Calculated properties

Within r2SCAN with HSE06 band edges, Ba3Pt on amorphous ZrO2 (remark: a learned potential made the glass; doubtful) is found to have a hole barrier of 4.371 eV. Within r2SCAN with HSE06 band edges, a-ZrO₂ covered by largely disordered Cu₃Nb, with 7 interfacial O atoms per nm² (remark: a learned potential made the glass; doubtful) is found to have a hole barrier of 3.668 eV. a-Al₂O₃ covered by W₃Os was studied in r2SCAN with HSE06 band edges (remark: a learned potential made the glass; doubtful), where its hole barrier equals 4.20 eV. a-Al₂O₃ covered by PtTa was studied in r2SCAN with HSE06 band edges (remark: a learned potential made the glass; doubtful), where its hole barrier equals 4.065 eV. Within r2SCAN with HSE06 band edges, a-HfO₂ covered by crystalline Pd, with 7 interfacial O atoms per nm² (remark: a learned potential made the glass; doubtful) is found to have a hole barrier of 1.574 eV. a GaN channel with an a-Hf₀.₆Be₀.₄O₁.₆ dielectric was studied in r2SCAN with hybrid band edges (remark: a learned potential made the glass), where its hole barrier equals 1.212 eV. a-HfO₂ covered by SrTi was studied in r2SCAN with HSE06 band edges (remark: a learned potential made the glass; doubtful), where its hole barrier equals 4.611 eV. Ni3Mo on amorphous SiO2 was studied in r2SCAN with HSE06 band edges (remark: a learned potential made the glass; doubtful), where its hole barrier equals 4.85 eV. Within r2SCAN with HSE06 band edges, Rh3Al on amorphous ZrO2 (remark: a learned potential made the glass; doubtful) is found to have a hole barrier of 3.48 eV. Within r2SCAN with HSE06 band edges, a-SiO₂ covered by Mn₃Hf (remark: a learned potential made the glass; doubtful) is found to have a hole barrier of 5.28 eV. a-HfO₂ covered by Ru₃W was studied in r2SCAN with HSE06 band edges (remark: a learned potential made the glass; doubtful), where its hole barrier equals 3.542 eV. Within r2SCAN+rVV10 with HSE06 band edges, monolayer BiOI contacted by TiTe₂ (remark: this method failed a lab check: a barrier's change between two contacts, against spectra) is found to have a hole barrier of 1.841 eV. Ta₂C(011̄1) deposited on BiCuS₂(001) was studied in r2SCAN+rVV10 with HSE06 band edges (remark: this method failed a lab check: a barrier's change between two metals on one substrate), where its hole barrier equals 0.93 eV. a-Al₂O₃ covered by Rh₃Nb was studied in r2SCAN with HSE06 band edges (remark: a learned potential made the glass; doubtful), where its hole barrier equals 3.806 eV. a-Al₂O₃ covered by largely disordered CaCr was studied in r2SCAN with HSE06 band edges (remark: a learned potential made the glass; doubtful), where its hole barrier equals 5.232 eV. a-Al₂O₃ covered by Tl₃Co was studied in r2SCAN with HSE06 band edges (remark: a learned potential made the glass; doubtful), where its hole barrier equals 4.52 eV.